The (001) surface of PdSr2 (Pnma, No. 62) (thickness t = 14.5 Å) was studied in PET-MAD-S 1.6 (machine-learned potential), where its surface energy σ equals 0.46 J/m^2. B at the Si position in beta-SiC was studied in HSE06 hybrid DFT, where its net spin moment at charge 0 equals 1 μB and its net spin moment at charge -1 equals 0 μB.